[DFT (r2SCAN)] LaIn2Sn (space group P4/mmm): width of the energy range where the principal components of Re ε differ in sign = 0.00 eV, ⟨ε_2^inter⟩ (800–2500 nm) = 42
[DFT (r2SCAN)] ordered Sc0.5In0.25Al0.25N (space group R-3m): calculated bandgap = 1.81 eV
[r2SCAN+rVV10] Cs2PbF6 (space group P-3m1), at 1.5 GPa: calculated bandgap = 4.49 eV
[DFT (r2SCAN)] Mg3ZnGa (space group P1): Zn–Ga nearest-neighbor distance = 2.62 angstrom, Mg–Ga nearest-neighbor distance = 2.75 angstrom, Mg–Zn nearest-neighbor distance = 2.77 angstrom